Compound	Symmetry	System	Method	V/N [Å³ per atom]
rhombohedral Ni4In3SnO12	R3	-	DFT (r2SCAN)	10.7
Be3Zn3SeTe5	P3m1	-	MACE-MPA-0 (machine-learned potential)	25.4
orthorhombic Sr4P2O	Cmce	-	r²SCAN+rVV10	26.1
monoclinic In2GaTeSe2	Cm	-2% uniaxial strain along [100]	HSE06+D3	30.2
TlHfS2Cl	P21/m	-	r²SCAN+rVV10	25.7
orthorhombic La3Pd2Pt	Cmmm	-	DFT (r2SCAN)	24.6
CaN6	Fddd	-	PET-MAD-S 1.6 (machine-learned potential)	13.2
CsBaTaSe4	P21/m	-	r²SCAN+rVV10	35.0